{"formula": "Y2CuAu", "sg": "Fm-3m", "xc": "PBEsol", "lowest zone-centre optic mode frequency (negative when imaginary) [cm-1]": 60.87, "isotropically averaged linear thermal expansion coefficient (TEC) at 300 K [×10⁻⁶ K⁻¹]": 12.80, "mode-averaged Grüneisen parameter at T = 300 K": 1.754, "isobaric heat capacity Cp at T = 300 K [J/(mol K)]": 101.40, "entropy at 298.15 K [J/(mol K)]": 188.16}